At the r²SCAN+U+rVV10 level, PuVCl6 (space group C2/m) shows a mean Pu Bader volume of 19.5 Å3, a mean V Bader volume of 9.8 Å3 and a mean Cl Bader volume of 29.5 Å3. At the r2SCAN level, Sc$_{4}$Ru$_{5}$Sn (space group P4/mmm) shows a tin 5p occupation number per atom of 2.5 and a Sn 5p-band center vs. E$_{F}$ (occupied states) of -3.90 eV. According to r²SCAN+rVV10, MgZn$_{2}$Br$_{6}$ (space group C2/c) has an energy above the convex hull of 34 meV atom⁻¹, a crystal binding energy relative to isolated atoms of 2.77 eV atom⁻¹ and a theoretical density of 4.32 g/cm^3. According to r2SCAN, YCo$_{2}$In$_{5}$ (space group Immm) has a V$_{zz}$ at the Y nucleus of 7.96 ×10²¹ V/m², an Y-site field-gradient asymmetry parameter of 0.05, a V$_{zz}$ at the Co nucleus of 7.18 ×10²¹ V/m², a Co-site field-gradient asymmetry parameter of 0.21, a modulus of the cobalt nuclear quadrupole coupling e²Qq/h of 72.9 MHz and a highest Co NQR frequency of 15.6 MHz. At the r²SCAN+rVV10 level, CsBiSe$_{2}$ (space group R$\bar{3}$m) shows an energy above the convex hull of 0.0 meV atom⁻¹, a crystal binding energy relative to isolated atoms of 3.11 eV atom⁻¹, a theoretical density of 6.19 g/cm^3 and a formation energy E$_{f}$ calculated with spin–orbit coupling (SOC) of -0.848 eV atom⁻¹. According to PBEsol, Zr$_{4}$AgAl$_{3}$ (space group Pmmm) has a lowest zone-center optical phonon frequency (negative if imaginary) of 75.50 1/cm, an electron-phonon coupling constant λ of 0.462 and an electron mean free path at 300 K of 4.284 nm. At the r2SCAN level, Ti$_{4}$Nb$_{4}$Al (space group Fmmm) (remark: With all its spins parallel, the crystal lies 7.4 meV per spin above this order in r2SCAN, which is far less than in the model. So its spins don't follow the model, and none of these values can be relied on) shows an antiferromagnetic ordering temperature of 399 K, a mean-field transition temperature T$_{MF}$ of 543 K, an energy span of the magnon dispersion of 375 meV and a fastest spin-wave speed of 38 km/s. According to r²SCAN+U, iron titanium trioxide (space group P$\bar{1}$) has a total magnetic moment per atom of 0.00 μ_B/atom.